| Crystal | Symmetry | System | Method | Remark | Result | experimental value |
|---|---|---|---|---|---|---|
| trigonal ordered W$_{0.5}$Mo$_{0.5}$Se$_{0.5}$S$_{1.5}$ | P3m1 | - | r2SCAN+rVV10 | without LO-TO splitting | top optical phonon 467 cm-1 | - |
| TbAl2 | Fd-3m | - | r2SCAN | - | reflectance (450 nm) 56 %; reflectance (550 nm) 64 %; reflectance (633 nm) 62 %; reflectance (650 nm) 60 % | - |
| orthorhombic Ti$_{3}$V$_{2}$Al | Cmmm | - | HSE06 | doubtful: it relaxed to a cell whose proportions differ from the given one's by over 8% | energy of formation -0.08 eV/atom | - |
| beta-SnSe | - | - | r2SCAN+rVV10 | - | density 6.21 g/cm³ | SnSe (orthorhombic, Pnma): density = 6.179 g/cm³ (300 K) |
| LaAuSb | P3m1 | 121Sb Mössbauer spectrum | r2SCAN+rVV10 | - | isomer shift against InSb (Sb) 1.33 mm/s; quadrupole coupling (Sb) 4.73 mm/s; field gradient Vzz (Sb) -10.8 ×10²¹ V/m²; field gradient's asymmetry (Sb) 0.00 | - |
| tetragonal Ag$_{2}$ZnCl$_{4}$ | I$\bar{4}$ | - | r2SCAN+D4 | - | mean electronic relative permittivity 3.327; long-wavelength refractive index (mean over directions) 1.824; birefringence (extraordinary less ordinary index) -0.041 | - |
| monoclinic C$_{16}$H$_{14}$OS | Pc | - | r2SCAN+rVV10 | - | energy above hull 166 meV/atom; cohesive energy 5.12 eV/atom; density 1.39 g/cm³ | - |
| orthorhombic CaIn$_{2}$Se$_{4}$ | Cccm | T/K = 300 | r2SCAN+rVV10 | - | lattice thermal conductivity (a) 1.9 W/(m K); lattice thermal conductivity (b) 0.92 W/(m K); lattice thermal conductivity (c) 0.89 W/(m K) | - |